DFT results

Sc4In2O9 (space group P-3c1), Mg-for-Sc substitution, 4d position, fractional coordinates 1/3, 2/3, 0.31 by r²SCAN with HSE06 band edges (remark: further charges may be stable) → acceptor ionization energy (0/1−) 0.94 eV, E_c − ε(0/1−) 4.49 eV
C28H16Cu2FeN12 (space group P-1), S-for-N substitution, Wyck. 2i, x/a = 0.2, y/b = 0.79, z/c = 0.02 by HSE06 → ε(1+/0) − E_v 1.01 eV, donor ionization energy (1+/0) 1.71 eV
Sc2TeS2 (space group Immm), Te vacancy by HSE06 (remark: further charges may be stable) → ε(2+/1+) − E_v 1.43 eV, E_c − ε(2+/1+) 0.10 eV, ε(1+/0) − E_v 1.50 eV, donor ionization energy (1+/0) 0.03 eV
InSe3 (space group P1), interstitial H by r²SCAN+rVV10 with HSE06 band edges (remark: further charges may be stable) → ε(1+/1−) − E_v 1.09 eV, E_c − ε(1+/1−) 0.31 eV
ScAsS3 (space group Pnma), Ni-for-Sc substitution by r²SCAN+rVV10 with HSE06 band edges → ε(1+/0) − E_v 0.63 eV, donor ionization energy (1+/0) 0.96 eV, acceptor ionization energy (0/1−) 1.01 eV, E_c − ε(0/1−) 0.58 eV
WO(P2O7) (space group C2/m), Ta-for-W substitution by HSE06 → ε(1+/0) − E_v 0.65 eV, donor ionization energy (1+/0) 2.94 eV, acceptor ionization energy (0/1−) 1.22 eV, E_c − ε(0/1−) 2.37 eV
SbP5O14 (space group Pnma), interstitial O by r²SCAN with HSE06 band edges → ε(2+/0) − E_v 1.37 eV, E_c − ε(2+/0) 4.95 eV, ε(0/2−) − E_v 1.54 eV, E_c − ε(0/2−) 4.79 eV
h-YInO3, O self-interstitial by HSE06 → ε(2+/1+) − E_v 0.63 eV, E_c − ε(2+/1+) 2.95 eV, ε(1+/0) − E_v 0.91 eV, donor ionization energy (1+/0) 2.68 eV, ε(0/2−) − E_v 2.28 eV, E_c − ε(0/2−) 1.31 eV
a-O60In40, Se-for-In substitution, site-averaged by HSE06 (remark: this method failed its lab check; a learned potential made the glass) → ε(3+/2+) − E_v 1.55 eV, E_c − ε(3+/2+) 0.57 eV, ε(2+/1+) − E_v 0.47 eV, E_c − ε(2+/1+) 1.65 eV, ε(3+/1+) − E_v 1.01 eV, E_c − ε(3+/1+) 1.11 eV
YZn3N3 (space group P63/mmc), Li-for-Zn substitution, 4f position, fractional coordinates 1/3, 2/3, 0.63 by r²SCAN with HSE06 band edges → acceptor ionization energy (0/1−) 0.03 eV, E_c − ε(0/1−) 1.82 eV
Cu6Zn3Sn3Se4S8 (space group Cm), N-for-Se substitution, 2a (0.22, 0, 0.42) by r²SCAN with HSE06 band edges → acceptor ionization energy (0/1−) 0.05 eV, E_c − ε(0/1−) 0.88 eV
Ga3AlN4 (space group Cm), H interstitial by r²SCAN with HSE06 band edges → ε(1+/1−) − E_v 2.78 eV, E_c − ε(1+/1−) 0.95 eV
BeZnGe2As4 (space group I-4), Li-for-Zn substitution by DD-RSH-CAM → acceptor ionization energy (0/1−) 0.03 eV, E_c − ε(0/1−) 1.31 eV
MgBeSi2P4 (space group I-4), P vacancy by DD-RSH-CAM (remark: further charges may be stable) → ε(3+/1+) − E_v 0.13 eV, E_c − ε(3+/1+) 1.96 eV, ε(1+/0) − E_v 0.96 eV, donor ionization energy (1+/0) 1.13 eV, acceptor ionization energy (0/1−) 1.45 eV, E_c − ε(0/1−) 0.64 eV
Ba3ZnON2 (space group P4/mmm), Pm-for-Ba substitution, Wyckoff site 2h, x = 0.5, y = 0.5, z = 0.28 by r²SCAN with HSE06 band edges (remark: further charges may be stable; 4f levels left out) → ε(1+/0) − E_v 1.29 eV, donor ionization energy (1+/0) 0.00 eV
Dy2O3 (space group Ia-3), Ru interstitial by DD-RSH-CAM (remark: further charges may be stable; 4f levels left out) → ε(4+/3+) − E_v 1.52 eV, E_c − ε(4+/3+) 5.39 eV, ε(3+/2+) − E_v 2.50 eV, E_c − ε(3+/2+) 4.41 eV, ε(2+/1+) − E_v 4.62 eV, E_c − ε(2+/1+) 2.29 eV